Formula	Space group	System	Theory	Remark	Result	experiment
SrLaGa4	Immm	-	r²SCAN	-	stiffness coefficient c11 149 GPa; stiffness coefficient c12 33.7 GPa; stiffness coefficient c13 22.9 GPa; stiffness coefficient c22 136 GPa; stiffness coefficient c23 27.3 GPa; stiffness coefficient c33 97.8 GPa	-
YSc2N3	Immm, orthorhombic	at 300 K	r²SCAN	-	a-axis phonon thermal conductivity κ_ph 13 W m-1 K-1; κ_ph ∥ b 11 W m-1 K-1; lattice thermal conductivity along the c axis 9.5 W m-1 K-1	-
GdRhO3	Pnma	-	r²SCAN	-	a-axis electron effective mass 1.8 m0; electron effective mass along the c axis 1.9 m0	-
Ra2AsI	R-3m, rhombohedral	(11-20) facet, 7.4 Å film	HISS	-	calculated minimum direct energy gap 0.881 eV	-
K2Rh2NpSe6	C2/m, monoclinic	-	r2SCAN+rVV10	-	mean atomic volume 26 Å³ per atom	-
Mg (0001)/1L-GaSe contact	-	-	r2SCAN+rVV10	-	W_ad (unrelaxed) 0.218 J/m^2; interfacial spacing 3.575 Å; contact work function 3.893 eV; ΔE_vac on adding the sheet 0.022 eV	-
Rh2UO6	P42/mnm, tetragonal	electron carriers	HSE06 with spin–orbit coupling	The electrons are so heavy that they may hop rather than move in bands, which the calculation assumes	S (300 K, doping 1e+18 cm⁻³) -774 μV/K; S (300 K, doping 1e+19 cm⁻³) -576 μV/K; S (300 K, doping 1e+20 cm⁻³) -377 μV/K; S (300 K, doping 1e+21 cm⁻³) -176 μV/K	-
C14 TiZn2	P63/mmc, hexagonal	-	r²SCAN	-	optical dielectric constant (real part, 633 nm) -3.4; ε_2 at 633 nm 19	-
Hf3V8Al	R3m, rhombohedral	-	r²SCAN	-	mean atoms-in-molecules (AIM) basin volume for Hf 16.3 Å³; mean atoms-in-molecules (AIM) basin volume for V 15.9 Å³; mean atoms-in-molecules (AIM) basin volume for Al 18.9 Å³	-
beta-gallia	C2/m, monoclinic	carbon substituting for oxygen next to a hydrogen interstitial defect	r²SCAN	C_O–H_i(+5) may not be converged; the host may rearrange around C_O–H_i(+5)	metastable (4+/5+) CTL above the VBM 0.94 eV	-
HfCrAl	Amm2	-	r²SCAN	-	ρ × λ (worst axis) 26.3 ×10⁻¹⁶ Ω m²; spin polarization of the current -17 %	-
ZnP2O6	Cc	-	r²SCAN	-	energy above hull (E_hull) 15 meV atom⁻¹; cohesive energy 5.01 eV atom⁻¹; calculated density 3.11 g/cm³	ZnP2O6 (amorphous): density = 2.88 g/cm³ (melt-quenched glass)
Mg2PdAu6	C2/m	(010) surface, 7.9 Å film	r²SCAN	-	surface energy γ 1.2 J/m^2	-
Cd6SnSSe6	R3m, rhombohedral	-	GGA-PBEsol	-	calculated density 6.881 g/cm³; mean nearest-neighbour (NN) spacing 2.792 Å; unit cell dimension a 3.986 Å; lattice parameter c 68.34 Å; ⟨d_NN⟩ (Cd site, 6-fold coordination) 2.804 Å	-
Ru4FeAl3	P4/mmm, tetragonal	-0.75% uniaxial strain along [001]	r²SCAN	-	electronic DOS in a window of about ±0.4 eV centered on the Fermi energy 0.624 states/eV per atom; highest spin magnetic moment among all atomic sites 2.815 μ_B; energy difference ΔE with respect to the unstrained lattice 0.801 meV atom⁻¹; uniaxial normal stress (compression negative) -2.108 GPa	-
ScRhPdGa	I-4m2, tetragonal	-	r²SCAN	-	absorption cross section per unit volume of a small sphere in water from 400 to 700 nm 17 μm²/μm³; absorption cross section per unit volume of a small sphere in water from 700 to 1350 nm 4.7 μm²/μm³	-